First-principles data

Sr2OsRhO6 (R-3, No. 148) was studied in GGA-PBEsol, where its unit cell volume (hexagonal axes) equals 364.3 Å³ and its number of formula units Z equals 3.

ScHfCoAs2 (R3m) was studied in r²SCAN, where its unit cell volume (hexagonal axes) equals 271.5 Å³ and its number of atoms in the cell equals 15.

GaMo4S8 (F-43m) was studied in r²SCAN+D3, where its unit cell volume equals 921.4 Å³, its number of formula units Z equals 4 and its volume per atom equals 17.72 Å³.

Within vdW-DF3-opt1, Au3PSe4 (I-42m, No. 121) is found to have a unit cell volume of 391.1 Å³, a number of formula units Z of 2 and a volume per atom of 24.44 Å³.

Within r²SCAN, InGa7N8 (F-43m) is found to have a unit cell volume of 760.3 Å³, a number of formula units Z of 4 and a volume per atom of 11.88 Å³.

(NH4)2Zn2P6O18·8H2O (P-1, No. 2) was studied in r²SCAN+rVV10, where its unit cell volume (60 atoms) equals 556.8 Å³ and its volume per atom equals 9.280 Å³.

KLaRu2O6 (P4/mmm) was studied in GGA-PBE (remark: doubtful), where its unit cell volume (10 atoms) equals 124.7 Å³.

Within r²SCAN+rVV10, Eu3Tl2 (P4/mbm, No. 127) is found to have a unit cell volume of 329.4 Å³ and a number of atoms in the cell of 10.

MgHfPt4Ga2 (Amm2, No. 38) was studied in r²SCAN, where its unit cell volume equals 260.9 Å³ and its number of formula units Z equals 2.

Within GGA-PBEsol, PdAg7 (Fm-3m, No. 225) is found to have a unit cell volume (Z = 4) of 522.3 Å³.

BiSe2 (C2/m, No. 12) was studied in rev-vdW-DF2, where its unit cell volume (24 atoms) equals 666.5 Å³.

La2PBr2 (R-3m, No. 166) was studied in r²SCAN+rVV10, where its unit cell volume (hexagonal axes) equals 470.6 Å³ and its number of atoms in the cell equals 15.

Hf2Zr2Si4Se3S (I4mm, No. 107) was studied in GGA-PBE, where its unit cell volume equals 443.5 Å³ and its number of formula units Z equals 2.

VCu (Pm-3m, No. 221) was studied in HSE, where its unit cell volume equals 25.37 Å³ and its number of formula units Z equals 1.

Within GGA-PBEsol, Te (R-3, No. 148) (remark: doubtful: two programs disagree under PBEsol) is found to have a unit cell volume (hexagonal axes) of 592.4 Å³ and a number of atoms in the cell of 18.

Within GGA-PBEsol, Al3Ti3C4 (P3m1, No. 156) is found to have a unit cell volume (Z = 1) of 121.5 Å³ and a volume per atom of 12.15 Å³.